DFT results

W6B (C2/m) was studied in r²SCAN, where its calculated density equals 18.34 g/cm^3, its E_compound − E_competing phases equals 38 meV atom⁻¹, its energy of cohesion equals 7.79 eV per atom and its electronic DOS g(EF) equals 0.40 per eV per atom.

Eu5Nb4O15 (P-3m1) was studied in r²SCAN, where its ρ × λ (worst axis) equals 717 ×10⁻¹⁶ Ω m² and its spin polarization P of the electric current equals 65 %.

the interface of MgSSe (Se fraction 0.375) with CdSSe (Se fraction 0.0625), (110) orientation, at the in-plane lattice constant of InP was studied in HSE06 + spin-orbit coupling, where its conduction band lineup (CdS0.9375Se0.0625 measured from MgS0.625Se0.375) equals -1.218 eV, its computed band gap of MgS0.625Se0.375 equals 3.582 eV and its computed band gap of CdS0.9375Se0.0625 equals 2.028 eV.

Within HSE, TaRhCo (P6_3/mmc) (+1.5% isotropic strain within the (0001) plane) is found to have an electronic density of states near the Fermi level (within about 0.2 eV) of 0.702 states/eV per atom, an E_strained − E_unstrained of 10.87 meV atom⁻¹ and a mean in-plane normal stress in the tension-positive convention of 8.355 GPa.

Co6Al5Ge (Cmmm) was studied in r²SCAN, where its calculated density equals 6.79 g/cm^3, its E_compound − E_competing phases equals 9 meV atom⁻¹, its energy of cohesion equals 4.64 eV per atom and its electronic DOS g(EF) equals 0.23 per eV per atom.

LaClAt2 (R3m) was studied in PET-MAD-S 1.6+D3(BJ) (machine-learned potential), where its average volume per atom equals 39.4 Å³ per atom.

Within r²SCAN, CsY(SeO3)2 (Pa-3) is found to have a static dielectric constant of 9.2.

Within GGA-PBEsol, a Mg-for-Sn substitution (Mg_Sn) (next to 4 Ge) in Si3Ge2Sn (Cm) (site fraction 1/6) (remark: doubtful) is found to have a substitution energy of 0.71 eV.